DFT results

GaAlO3 (space group R32), Ga on Al's site, in the growth that favours it most | r2SCAN with HSE06 band edges | ΔH_f (E_F = E_VBM + E_g/2): 0.16 eV
MgZn3S4 (space group I-42m), V on Mg's site, in the growth that favours it most | r2SCAN with HSE06 band edges | ΔH_f (E_F = E_VBM + E_g/2): 0.89 eV
O20 Sn9 Ti1 (space group C2/m), Sn-site vacancy (V_Sn), 4i site at (0.4, 0, 0.9), under the growth conditions most favorable for the defect | r2SCAN with HSE06 band edges | ΔH_f (E_F = E_VBM + E_g/2): 8.37 eV
Cd1 Mg6 O8 Zn1 (space group P4/mmm), Zn-site vacancy (V_Zn), growth conditions giving the lowest defect formation energy | r2SCAN with HSE06 band edges (remark: further charges may be stable) | ΔH_f (E_F = E_VBM + E_g/2): 0.27 eV
Ge2 S3 (space group Pnma), P on the S site (P_S), Wyckoff position 4c at (0.03, 0.25, 0.4), growth conditions giving the defect its lowest formation energy | r2SCAN+rVV10 with HSE06 band edges (remark: further charges may be stable) | ΔH_f (E_F = E_VBM + E_g/2): 0.83 eV
Be1 K4 P2 (space group R3̄m), Li on the Be site (Li_Be), growth conditions giving the lowest defect formation energy | r2SCAN+rVV10 with HSE06 band edges (remark: further charges may be stable) | ΔH_f (E_F = E_VBM + E_g/2): 0.88 eV
Se1 Te2 (space group P6₃mc), F on the Se site (F_Se), growth conditions giving the lowest defect formation energy | r2SCAN+rVV10 with HSE06 band edges (remark: further charges may be stable) | ΔH_f (E_F = E_VBM + E_g/2): 0.47 eV
CaGa₂O₄ (calcium gallate) (space group Pna2₁), O-site vacancy (V_O), 4a site (0.09, 0.13, 0.52), most favorable growth conditions for the defect | r2SCAN with HSE06 band edges (remark: further charges may be stable) | ΔH_f (E_F = E_VBM + E_g/2): -0.04 eV